CaCdSi2O6 (C2/c, No. 15) by DFT-r2SCAN => cell volume V (40 atoms) 488.0 Å³, volume per atom 12.20 Å³
CuV2As2O10 (P21/c, No. 14) by PBE+U => cell volume V 381.0 Å³, number of atoms in the cell 30, volume per atom 12.70 Å³
BaMgPdZn (Cm, No. 8) by HSE12s => cell volume V (8 atoms) 217.1 Å³
VSi (Fm-3m) by DFT-PBEsol => cell volume V (Z = 4) 113.0 Å³
β-Li3Sb by PET-OMAD-S (machine-learned potential) => cell volume V 272.7 Å³, number of formula units Z 4, volume per atom 17.04 Å³
Tl3VO4 (Imm2, No. 44) by DFT-r2SCAN => cell volume V 314.9 Å³, number of atoms in the cell 16
CuNiO2 (C2/m, No. 12) by r²SCAN+U => cell volume V 149.6 Å³, number of formula units Z 4
Sn3Si (P-4m2) by DFT-PBEsol => cell volume V 122.8 Å³, number of atoms in the cell 4
Ba3VO3(BO3) (P-1, No. 2) by r²SCAN+U => cell volume V (Z = 2) 392.3 Å³
Ru6Zn2SiGe3 (I4mm, No. 107) by MACE-MPA-0 (machine-learned potential) => cell volume V 326.8 Å³, number of formula units Z 2
MgGa2S2Te2 (C2, No. 5) by DFT-r2SCAN => cell volume V 381.9 Å³, number of atoms in the cell 14
Au6Ag5 (Immm) by DFT-r2SCAN => cell volume V (Z = 2) 403.7 Å³
Co2CrTi3(PO4)6 (R3, No. 146) by r²SCAN+U => cell volume V (hexagonal axes, 108 atoms) 1305 Å³
LiF by r²SCAN+D3(BJ) => cell volume V 63.24 Å³, number of formula units Z 4
Y3Co4Si4 (I-43m, No. 217) by DFT-r2SCAN => cell volume V (Z = 2) 355.7 Å³
ordered Ga0.75Al0.25P (R3m, No. 160) by DFT-r2SCAN => cell volume V (hexagonal axes, 24 atoms) 486.9 Å³
CrAs (Pnma, No. 62) by optB88-vdW => cell volume V 126.6 Å³, number of formula units Z 4
C15 ErPt2 by PBE+D3 => cell volume V (Z = 8) 435.1 Å³
hexagonal-diamond Ge by Tersoff (force field) => cell volume V (4 atoms) 90.51 Å³, volume per atom 22.63 Å³
MoIr (Pmma, No. 51) by MACE-MPA-0 (machine-learned potential) => cell volume V (12 atoms) 180.1 Å³
Ba4PtAu (C2/m, No. 12) by DFT-r2SCAN => cell volume V 578.5 Å³, number of atoms in the cell 12
GaHf4S8 (R-3m, No. 166) by DFT-r2SCAN => cell volume V (hexagonal axes, Z = 3) 952.4 Å³
RePdAs (P31m, No. 157) by DFT-PBE => cell volume V (Z = 3) 141.2 Å³
ordered Sn0.125Ge0.625Si0.25 (Cm, No. 8) by DFT-PBE => cell volume V 387.7 Å³, number of atoms in the cell 16
BAlNP (Pmc21, No. 26) by PET-OMAD-S (machine-learned potential) => cell volume V 91.93 Å³, number of atoms in the cell 8
Nb2OsAl3 (P63/mmc, No. 194) by DFT-r2SCAN => cell volume V (12 atoms) 186.1 Å³
Li2MgI4 (I-4, No. 82) by r²SCAN+rVV10 => cell volume V 494.6 Å³, number of formula units Z 2
Rb3In3RuO8 (R-3m, No. 166) by DFT-r2SCAN => cell volume V (hexagonal axes, Z = 3) 717.8 Å³
Fe2Co3Ge (P-3m1, No. 164) by DFT-r2SCAN => cell volume V 69.60 Å³, number of atoms in the cell 6, volume per atom 11.60 Å³
orthorhombic La2TiO5 by r²SCAN+U+rVV10 => cell volume V (32 atoms) 491.8 Å³
In3Al2As2Sb3 (R3m) by PET-OMAD-S (machine-learned potential) => cell volume V (hexagonal axes) 890.3 Å³, number of formula units Z 3, volume per atom 29.68 Å³
HfZr3S8 (I-42m, No. 121) by SevenNet-0 (machine-learned potential) => cell volume V 496.9 Å³, number of formula units Z 2